We ran HSE06 hybrid DFT on Na$_{In}$ in tetragonal AgInSe$_2$ (1 in 8) (remark: doubtful: it includes the strain energy of another functional's geometry) and found that its substitutional energy is 2.03 eV. When Bi2Si3O9 in P63/m is calculated with G0W0 with spin-orbit coupling, the theoretical E$_{gap}$ is 5.83 eV. We ran r2SCAN meta-GGA on VCu3Au4 in Pmma and found that its partial DOS of V 3d states at E$_F$ per eV and V atom is 1.17, its partial DOS of Cu 3d states at E$_F$ per eV and Cu atom is 0.075 and its partial DOS of Au 5d states at E$_F$ per eV and Au atom is 0.069. We ran r2SCAN meta-GGA on Li4TeO5 in P-1 and found that its shear modulus G is 59.5 GPa, its elastic modulus is 144 GPa, its Poisson's ratio is 0.21, its density ρ is 4.29 g/cm3, its incompressibility K is 81.0 GPa and its universal anisotropy index A^U is 1.7. We ran HSE06 hybrid DFT on LiAg2CuCl6 in P1 and found that its max abs(m) in Cu atomic spheres is 0.66 Bohr magnetons, its max abs(m) in Ag atomic spheres is 0.37 Bohr magnetons and its max abs(m) in Cl atomic spheres is 0.14 Bohr magnetons. We ran r2SCAN meta-GGA on Na$_3$AuO$_3$ in P4$_2$/mnm and found that its ΔE$_f$ is -1.21 eV per atom. When holes in ZrGeTeSe3 in Cmc21 is calculated with HSE06 + spin-orbit coupling, the Seebeck coefficient at room temperature and a carrier concentration of 1e+18 cm⁻³ is 408 μV K⁻¹, the Seebeck coefficient at room temperature and a carrier concentration of 1e+19 cm⁻³ is 217 μV K⁻¹ and the Seebeck coefficient at room temperature and a carrier concentration of 1e+20 cm⁻³ is 72 μV K⁻¹. When Hg$_{i}$ in Hg$_4$BeSe$_5$ in I-4 is calculated with HSE06 hybrid DFT (remark: further charges may be stable), the (+2/+1) level relative to the valence band maximum is 0.62 eV, the (+2/+1) level's depth below the conduction band minimum is 0.00 eV, the (+1/0) level relative to the valence band maximum is 0.62 eV and the (+1/0) level's depth below the conduction band minimum is 0.00 eV.